DFT results

Calculations on orthorhombic Li2 O5 Si2 (Pbcn) with r2SCAN meta-GGA yield a Li-projected mean phonon frequency of 411 1/cm, a Si-projected mean phonon frequency of 598 1/cm and an O-projected mean phonon frequency of 520 1/cm.

With r2SCAN+U, we obtain for rhombohedral Mg4 Mn6 O15 Tl1 (R32) a zz component of the Tl electric-field-gradient tensor in its principal axis system of 0.43 ×10²¹ V/m² and a quadrupole asymmetry parameter for thallium of 0.00.

Calculations on orthorhombic Mn1 Ni1 Zn1 (Imm2) with r2SCAN meta-GGA yield a lightness (L*) of 72, an a* of 1, a b* of -7 and a C* of 7.

With r2SCAN+rVV10, we obtain for K2Li2UTe4 (C2/m) a heat of formation of -1.22 eV/atom.